Simulation summary

Task: estimate the r2SCAN meta-GGA result for BaNb2O3(AsO4)2 [R-3c] (temperature: 100).
Answer: lattice thermal conductivity in its best direction at 100 K by the Boltzmann equation in r2SCAN 2.62 W/(m K), mean lattice thermal conductivity with one isotope of each element at 100 K by the Boltzmann equation in r2SCAN 2.42 W/(m K), share of the heat-carrying phonons' scattering that is by four-phonon collisions at 100 K by the Boltzmann equation in r2SCAN 9.5 %, free path beyond which half of the heat is carried at 100 K by the Boltzmann equation in r2SCAN 16.1 nm, lattice thermal conductivity along a at 100 K by the Boltzmann equation in r2SCAN 2.62 W/(m K) and lattice thermal conductivity along b at 100 K by the Boltzmann equation in r2SCAN 2.62 W/(m K)